[r2SCAN+DMFT at 600 K with a fixed double counting, paramagnetic] TiMoAs2 (space group Pmc2_1): DMFT bandgap E_g in the PM phase = 0.0 eV, mass renormalisation factor within DMFT = 1.14, instantaneous on-site magnetic moment m_inst (DMFT) = 1.732 μ_B, local magnetic moment at long times in dynamical mean-field theory = 0.13 μ_B
[r2SCAN+rVV10] amorphous Zn53Ga47 oxide (remark: a learned potential made the glass): density = 5.280 g/cm³, elastic modulus (E) = 91.316 GPa, average coordination number of the cations = 4.269, average bond length = 1.931 Å, formation energy relative to the pure elements = -1.780 eV atom⁻¹
[HSE] Ta3Co (space group Cmmm), at 8 GPa: computed band gap = 0.00 eV
[r2SCAN+rVV10] Mo(110) on V2C(110) (ζ-Fe2N structure): interface separation energy = 4.65 J/m^2, W_ad (capped at 2γ_metal) = 4.65 J/m^2, contact angle = 67.6 degrees, interface distance d_int = 1.82 Å